DFT results

r2SCAN meta-GGA predicts that Zr₅CSb₃ (space group P6₃/mcm, hexagonal) has a pressure coefficient of the highest-frequency mode of 4.1 cm-1/GPa, a mode Grüneisen parameter γ(ω_max) of 0.83, a minimum Grüneisen coefficient of vibrational modes with wavenumbers of at least 50 cm-1 of 0.22 and a K_0 of 122 GPa.
r2SCAN meta-GGA gives Ba₃Al₂Ge₄ (space group C2/m, monoclinic) a solar-weighted absorptance of an optically thick sample of 52 %, a luminous transmittance of a 10 nm thick film of 22 %, a hyperbolic bandwidth of 0.00 eV and an average interband contribution to Im(ε) in the 800–2500 nm range of 12.
MVS predicts that Se7O6F30 (space group R-3) has a CBM effective mass of 1.96 mₑ.
r2SCAN meta-GGA gives MgTiVO₄ (space group P4₁22, tetragonal) a heat of formation of -3.0 eV per atom.
DFT (PBEsol) predicts that Ba₄SbICl₄ (space group Cm, monoclinic) (ε_[010] = +0.5%, uniaxial) has a lowest q = 0 optical phonon frequency ν_opt (minus sign if imaginary) of 38.31 cm^-1, an ε_∞ (isotropic average) of 4.359 and a long-wavelength index of refraction (isotropic average) of 2.088.
r2SCAN meta-GGA gives YRh₂PtB (space group P4/mmm, tetragonal) a heat of formation of -0.9 eV per atom.
r2SCAN+U+rVV10 gives TlAg₂MoCl₈ (space group P1̄, triclinic) an average volume per atom of 25 Å3/atom.
r2SCAN meta-GGA gives Ag₅Ga₃Te₈ (space group P4̄, tetragonal) a shear modulus of 12 GPa and a Young's modulus of 33 GPa.